Calculated properties

When C14H18N2O4 in P-1 is calculated with r2SCAN+rVV10, the mean Bader basin volume (C) is 8.6 Å³, the mean Bader basin volume (H) is 5.3 Å³, the mean Bader basin volume (O) is 17.6 Å³ and the mean Bader basin volume (N) is 8.7 Å³. We ran r2SCAN+rVV10 on H2SI2 in P2_1/c and found that its mean Bader basin volume (H) is 6.1 Å³, its mean Bader basin volume (S) is 25.9 Å³ and its mean Bader basin volume (I) is 45.8 Å³. We ran r²SCAN on Rb2BO2(OH) in Pnma and found that its mean Bader basin volume (Rb) is 26.0 Å³, its mean Bader basin volume (H) is 1.5 Å³, its mean Bader basin volume (B) is 1.9 Å³ and its mean Bader basin volume (O) is 18.4 Å³. When ScRh2Sb in P4/mmm is calculated with r²SCAN, the mean Bader basin volume (Sc) is 9.8 Å³, the mean Bader basin volume (Rh) is 18.8 Å³ and the mean Bader basin volume (Sb) is 19.3 Å³. We ran r²SCAN on Hf3ZrAu2 in P4mm and found that its mean Bader basin volume (Hf) is 17.6 Å³, its mean Bader basin volume (Zr) is 17.3 Å³ and its mean Bader basin volume (Au) is 25.0 Å³. When Mg2NiRh5B2 in P4/mbm is calculated with r²SCAN, the mean Bader basin volume (Mg) is 5.2 Å³, the mean Bader basin volume (Ni) is 11.1 Å³, the mean Bader basin volume (Rh) is 17.7 Å³ and the mean Bader basin volume (B) is 7.2 Å³. We ran r²SCAN on Ag4Au4In3 in Immm and found that its mean Bader basin volume (Ag) is 17.5 Å³, its mean Bader basin volume (Au) is 21.6 Å³ and its mean Bader basin volume (In) is 17.0 Å³. When Sr3Ir4Ga4 in I-43m is calculated with r²SCAN, the mean Bader basin volume (Sr) is 19.1 Å³, the mean Bader basin volume (Ir) is 25.1 Å³ and the mean Bader basin volume (Ga) is 18.8 Å³. We ran r²SCAN on β-LaB5O9 and found that its mean Bader basin volume (La) is 18.0 Å³, its mean Bader basin volume (B) is 1.4 Å³ and its mean Bader basin volume (O) is 13.8 Å³. When Ni3(PO4)2 in Cmce is calculated with r2SCAN+U, the mean Bader basin volume (Ni) is 8.5 Å³, the mean Bader basin volume (P) is 2.8 Å³ and the mean Bader basin volume (O) is 11.8 Å³. We ran r²SCAN on W3P in I-42m and found that its mean Bader basin volume (W) is 14.7 Å³ and its mean Bader basin volume (P) is 14.1 Å³. When Ba2AgAl3Ge4 in P-4m2 is calculated with r²SCAN, the mean Bader basin volume (Ba) is 25.8 Å³, the mean Bader basin volume (Ag) is 21.8 Å³, the mean Bader basin volume (Al) is 12.0 Å³ and the mean Bader basin volume (Ge) is 29.7 Å³. When V2Cu3Sb4 in P6_3/mmc is calculated with r²SCAN, the mean Bader basin volume (V) is 11.1 Å³, the mean Bader basin volume (Cu) is 14.1 Å³ and the mean Bader basin volume (Sb) is 25.8 Å³. We ran r²SCAN on Ti2V4Si3C3 in C2/c and found that its mean Bader basin volume (Ti) is 8.9 Å³, its mean Bader basin volume (V) is 8.9 Å³, its mean Bader basin volume (Si) is 17.8 Å³ and its mean Bader basin volume (C) is 11.0 Å³. We ran r2SCAN+rVV10 on Hg2ReF6 in Cmmm and found that its mean Bader basin volume (Hg) is 25.4 Å³, its mean Bader basin volume (Re) is 10.0 Å³ and its mean Bader basin volume (F) is 14.0 Å³. We ran r²SCAN on Sc5Mg4Ga in P4/mmm and found that its mean Bader basin volume (Sc) is 16.9 Å³, its mean Bader basin volume (Mg) is 26.4 Å³ and its mean Bader basin volume (Ga) is 32.2 Å³.